First-principles data

Within DFT (PBEsol), YSc2In3N6 (C2) is found to have a unit cell volume of 298.4 Å³ and a number of formula units Z of 2.
Hg4CdO4 (C2/m) was studied in r2SCAN+rVV10, where its unit cell volume equals 300.2 Å³ and its number of formula units Z equals 2.
LiBiO2 (C2/c) was studied in r2SCAN meta-GGA, where its unit cell volume (32 atoms) equals 474.9 Å³.
Within r2SCAN+rVV10, La4N2Te2Se (C2/m) is found to have a unit cell volume (Z = 2) of 490.7 Å³.
graphite (C) (P63/mmc) was studied in r2SCAN0, where its unit cell volume equals 36.80 Å³ and its number of atoms in the cell equals 4.
Within r2SCAN+rVV10, Ta7WBTe (Cmcm) is found to have a unit cell volume of 692.4 Å³, a number of formula units Z of 4 and a volume per atom of 17.31 Å³.
Within r2SCAN meta-GGA, CaZnSbH (R-3m) is found to have a unit cell volume (hexagonal axes) of 515.3 Å³, a number of formula units Z of 6 and a volume per atom of 21.47 Å³.
Within PBE+U, Ba3IrMn2O9 (R-3m) is found to have a unit cell volume (hexagonal axes) of 637.2 Å³, a number of formula units Z of 3 and a volume per atom of 14.16 Å³.